Computed values

crystal & space group & case & functional & surface ionization potential (IP) [eV] \\
\hline
palladium diphosphide & C2/c & (110) slab, terminated by P over P and Pd, from the bulk band edges & r2SCAN & 5.34 \\
scottyite (BaCu₂O₇Si₂) & - & (011) slab, terminated by O over O and Si, from the bulk band edges & r2SCAN & 6.36 \\
AgBaCuSe₄Si & I4̄ & (100) slab & r2SCAN & 4.77 \\
Ag₂GeMgO₄ & I4̄ & (001) slab, terminated by a half-occupied layer of AgMg over 2 O, from the bulk band edges & HSE06 & 7.12 \\
orthorhombic perovskite barium hafnium sulfide & - & (001) slab, terminated by 2 S over S, from the bulk band edges & HSE06 & 6.65 \\
AlCa₃N₃ & P2₁/c & (010) slab, terminated by 2 Ca over Ca, from the bulk band edges & r2SCAN & 3.13 \\
Sr2SiTe2S2 & P21/m & (001) surface, ending in Sr over Te and 2 S, from the bulk band edges & r2SCAN+rVV10 & 3.59 \\
Ge₂HfO₆ & C2/c & (110) slab, terminated by O over O and Hf, from the bulk band edges & r2SCAN & 7.63 \\
Cu₂GaInTe₄ & I4̄2m & (001) slab, terminated by a half-occupied layer of Cu over 2 Te, from the bulk band edges & HSE06 & 4.90 \\
Ag2MnTeO6 & R3 & (0001) surface, ending in Ag over 3 O and Te, from the bulk band edges & HSE06 & 5.93 \\
Al₄BaO₇ & Pmn2₁ & (100) slab, terminated by a half-occupied layer of BaO over Al, from the bulk band edges & r2SCAN & 6.05 \\
AlAsSeZn & R3m & (112̄0) slab & r2SCAN+rVV10 & 5.79 \\